PET-OMAD-S+D3(BJ) (machine-learned potential) run on ordered ZrSe1.5S0.5 (space group Cm), 2D sheet, 1 layer thick finished: cleavage energy = 0.73 J m⁻²
r2SCAN run on BaNi2Ge2O8 (space group P-1) finished: crystal density = 5.20 g/cm^3, energy relative to competing phases = 63 meV/atom, cohesive energy (E_coh) = 4.96 eV per atom
r2SCAN+rVV10 run on Pb3SnS3I2 (space group P3m1) finished: calculated Eg (freestanding monolayer) = 1.12 eV
r2SCAN+rVV10 run on NaCoS2 (space group P-3m1) finished: calculated minimum vertical gap between the valence and conduction bands = 1.39 eV
r2SCAN run on Li2MnWO6 (space group R3) finished: calculated minimum vertical gap between the valence and conduction bands = 1.73 eV
PBEsol run on L12 Ni3Si, uniaxially strained by -0.8% along [110] (remark: doubtful) finished: total EPC strength λ = 0.104, 300 K electron mean free path = 10.53 nm
r2SCAN+rVV10 run on KH3PO4F (space group P3) finished: crystal density = 2.38 g/cm^3, energy relative to competing phases = 37 meV/atom, cohesive energy (E_coh) = 4.30 eV per atom
the learned potential PET-OMATPES, at its own relaxed structure and not DFT's run on KNaV2O4 (space group R-3m) finished: volume after relaxation with a machine learning potential = 11.32 Å³ per atom, MLIP formation energy (MLIP-relaxed structures) = -2.322 eV per atom, energy relative to competing phases from a machine-learning potential at its own optimized geometries = 24 meV/atom
r2SCAN+rVV10 run on Na2Mn2P3O9N (space group P213) finished: average volume per atom = 12.2 Å³ per atom
r2SCAN run on Sc2PtSi (space group Amm2) finished: average volume per atom = 18.6 Å³ per atom
PW91 run on Mn2FeNbO6 (space group R3) (remark: not the ground state) finished: magnetic moment = 1.10 μB per atom
PBEsol run on β-WB (space group Cmcm) finished: resistivity ρ at 300 K = 13.3 μΩ cm [experiment: resistivity = 25 μΩ cm (β, orthorhombic Bf CrB-type)]
PBE run on Ba2LaNbO6 (space group C2/m) finished: calculated minimum vertical gap between the valence and conduction bands = 3.23 eV
r2SCAN run on KMn2AsSe (space group I4mm) finished: energy relative to competing phases = -18 meV/atom
PBEsol run on B1 CaTe, pressurized to 1.5 GPa finished: lattice constant a = 6.220 Å, crystal density = 4.628 g/cm^3, mean nearest-neighbor separation = 3.110 Å, shortest Ca nearest-neighbour distance = 3.110 Å, maximum first-shell bond length around calcium = 3.110 Å, change in cell volume = -3.369 % [experiment: CaTe (B1, Fm-3m) at ambient pressure: density = 4.33 g/cm³; CaTe (cubic, Fm-3m) at ambient pressure: a = 6.358 Å]
HSEsol run on ScBi2SbTe6, sheet (remark: doubtful) finished: CBM depth below vacuum = 3.94 eV
PET-OMAD-S (machine-learned potential) run on NaBi (space group P4/mmm) finished: average volume per atom = 27.8 Å³ per atom
r2SCAN+U+rVV10 run on TiBr3 (space group P-1) finished: heat of formation = -1.43 eV per atom [experiment: TiBr3 (phase not stated): formation enthalpy = -550.2 kJ/mol (298.15 K)]
r2SCAN run on BaMnSi (space group P4/nmm) finished: crystal density = 4.65 g/cm^3, cohesive energy (E_coh) = 3.73 eV per atom, total density of states (TDOS) at EF = 0.135 per eV per atom
r2SCAN run on Tl2FePd3S6 (space group P-3m1) finished: average volume per atom = 21.2 Å³ per atom
r2SCAN+U run on MnMo2Cl6 (space group P42/mmc) finished: calculated minimum vertical gap between the valence and conduction bands = 2.37 eV
PET-OMAD-S (machine-learned potential) run on InBN2 (space group P-4m2), -1% biaxial strain in the (001) plane finished: average volume per atom = 9.8 Å³ per atom
evGW0 run on ScAlTa2O8 (space group Cm) finished: calculated band gap = 6.46 eV
r2SCAN run on K (space group Im-3m) finished: D(E) averaged from about 0.2 eV below to about 0.2 eV above EF = 0.703 states/eV per atom, Fermi-surface average of vF = 8.986 10⁵ m/s, orientationally averaged unscreened plasma frequency = 4.251 eV, mean ρ0 × λ over crystal directions = 22.83 10⁻¹⁶ Ω m² [experiment: plasma energy = 3.94 eV (from optical plasma edge, core polarisation neglected)]